Computed values

At the PBEsol level, Cd$_{2}$Hg$_{2}$MgZn$_{5}$Se$_{10}$ (Pm, no. 6) shows a mean distance from Zn to its 4 nearest neighbours of 2.479 Å and a mean distance from Mg to its 4 nearest neighbours of 2.565 Å.